Simulation summary

Task: estimate the r²SCAN result for ZrTi2ZnN in P4/mmm, tetragonal.
Answer: N 2p orbital occupancy per atom 4.1 and occupied N 2p band center relative to the Fermi level -5.39 eV

Task: estimate the r²SCAN result for Heusler HoPd2Sn.
Answer: Sn 5p orbital occupancy per atom 2.9 and occupied Sn 5p band center relative to the Fermi level -3.13 eV

Q: What does r²SCAN give for Ba2LaAg2TaO8 in P4/mmm, tetragonal?
A: The Ag 4d orbital occupancy per atom is 9.3, the occupied Ag 4d band center relative to the Fermi level is -4.31 eV, the Ba 5p orbital occupancy per atom is 5.9, the occupied Ba 5p band center relative to the Fermi level is -12.56 eV, the La 5d orbital occupancy per atom is 1.2 and the occupied La 5d band center relative to the Fermi level is -3.94 eV.

Q: What does r2SCAN+U+rVV10 give for Rb2KWCl8 in P-1, triclinic?
A: The Rb 4p orbital occupancy per atom is 6.0, the centre of gravity of the occupied Rb 4p states with respect to the top of the valence band is -8.94 eV, the K 3p orbital occupancy per atom is 6.0, the centre of gravity of the occupied K 3p states with respect to the top of the valence band is -11.95 eV, the W 5d orbital occupancy per atom is 4.1 and the Cl 3p orbital occupancy per atom is 5.5.

Q: What does r2SCAN+rVV10 give for Ce2H2ICl3 in P3m1?
A: The Ce 5d orbital occupancy per atom is 1.7, the Ce 4f orbital occupancy per atom is 1.2, the centre of gravity of the occupied Ce 4f states with respect to the top of the valence band is -0.48 eV, the H 1s orbital occupancy per atom is 1.1, the centre of gravity of the occupied H 1s states with respect to the top of the valence band is -3.52 eV and the I 5p orbital occupancy per atom is 5.2.

Task: estimate the r²SCAN result for Pd5SnP in P4/mmm, tetragonal.
Answer: P 3p orbital occupancy per atom 3.5 and occupied P 3p band center relative to the Fermi level -5.56 eV

Q: What does r2SCAN+U give for iron oxyfluoride (FeOF) in Pnma, orthorhombic?
A: The Fe 3d orbital occupancy per atom is 5.6, the centre of gravity of the occupied Fe 3d states with respect to the top of the valence band is -5.29 eV, the O 2p orbital occupancy per atom is 5.2, the centre of gravity of the occupied O 2p states with respect to the top of the valence band is -2.25 eV, the F 2p orbital occupancy per atom is 5.7 and the centre of gravity of the occupied F 2p states with respect to the top of the valence band is -3.78 eV.

Q: What does r²SCAN give for Sc5Ni4Al in P4/mmm?
A: The Sc 3d orbital occupancy per atom is 1.9, the occupied Sc 3d band center relative to the Fermi level is -2.13 eV, the Ni 3d orbital occupancy per atom is 8.9, the occupied Ni 3d band center relative to the Fermi level is -2.09 eV, the Al 3p orbital occupancy per atom is 2.5 and the occupied Al 3p band center relative to the Fermi level is -2.47 eV.

Task: estimate the r2SCAN+rVV10 result for Ba3OSe2 in C2/c, monoclinic.
Answer: Ba 5p orbital occupancy per atom 5.9, centre of gravity of the occupied Ba 5p states with respect to the top of the valence band -11.60 eV, O 2p orbital occupancy per atom 5.4, centre of gravity of the occupied O 2p states with respect to the top of the valence band -1.21 eV, Se 4p orbital occupancy per atom 5.4 and centre of gravity of the occupied Se 4p states with respect to the top of the valence band -0.72 eV

Task: estimate the r²SCAN result for ThRu2GeSi in I4mm, tetragonal.
Answer: Th 6d orbital occupancy per atom 2.6, occupied Th 6d band center relative to the Fermi level -2.91 eV, Th 5f orbital occupancy per atom 0.5, occupied Th 5f band center relative to the Fermi level -2.01 eV, Ru 4d orbital occupancy per atom 7.5 and occupied Ru 4d band center relative to the Fermi level -2.54 eV

Task: estimate the r2SCAN+rVV10 result for BiCuSnSe3 in P21/m, monoclinic.
Answer: Bi 6s orbital occupancy per atom 2.0, centre of gravity of the occupied Bi 6s states with respect to the top of the valence band -10.76 eV, Bi 6p orbital occupancy per atom 2.3, Cu 3d orbital occupancy per atom 9.8, centre of gravity of the occupied Cu 3d states with respect to the top of the valence band -2.25 eV and Sn 5s orbital occupancy per atom 1.9

Task: estimate the r2SCAN+rVV10 result for CrZr3Te8 in R-3m, rhombohedral.
Answer: Cr 3d orbital occupancy per atom 4.9, occupied Cr 3d band center relative to the Fermi level -1.93 eV, Zr 4d orbital occupancy per atom 2.9, Te 5s orbital occupancy per atom 1.8, occupied Te 5s band center relative to the Fermi level -10.73 eV and Te 5p orbital occupancy per atom 4.4

Task: estimate the r2SCAN+U result for CoFeO(PO4) in Pnma, orthorhombic.
Answer: Co 3d orbital occupancy per atom 7.2, centre of gravity of the occupied Co 3d states with respect to the top of the valence band -2.40 eV, Fe 3d orbital occupancy per atom 5.6, centre of gravity of the occupied Fe 3d states with respect to the top of the valence band -5.90 eV, P 3p orbital occupancy per atom 1.0 and centre of gravity of the occupied P 3p states with respect to the top of the valence band -6.11 eV

Task: estimate the r²SCAN result for ordered Sr0.5Ca0.5GaN in P4mm, tetragonal.
Answer: Ga 4s orbital occupancy per atom 1.1, occupied Ga 4s band center relative to the Fermi level -5.90 eV, Ga 4p orbital occupancy per atom 1.7, occupied Ga 4p band center relative to the Fermi level -3.17 eV, N 2p orbital occupancy per atom 4.5 and occupied N 2p band center relative to the Fermi level -2.24 eV

Q: What does r2SCAN+U give for Ag2FeTeO6 in P21/c, monoclinic?
A: The Te 5p orbital occupancy per atom is 1.2, the occupied Te 5p band center relative to the Fermi level is -6.60 eV, the O 2p orbital occupancy per atom is 5.1 and the occupied O 2p band center relative to the Fermi level is -3.60 eV.

Q: What does r²SCAN give for Y3Rh2Al9 in Immm, orthorhombic?
A: The Y 4d orbital occupancy per atom is 2.2, the occupied Y 4d band center relative to the Fermi level is -2.28 eV, the Rh 4d orbital occupancy per atom is 8.4, the occupied Rh 4d band center relative to the Fermi level is -2.83 eV, the Al 3p orbital occupancy per atom is 2.2 and the occupied Al 3p band center relative to the Fermi level is -3.15 eV.